Computed values

With HSE06+SOC, we obtain for CdIn2SnAs4 (I-42m) a smallest eigenvalue of the electron effective-mass tensor of 0.027 mₑ, a largest principal electron effective mass of 0.030 mₑ, a me* (DOS) of 0.024 mₑ, a conduction-band effective DOS at room temperature of 9.5e+16 cm^-3, an effective mass of holes of 0.44 mₑ and a mh* in the lightest direction of 0.39 mₑ.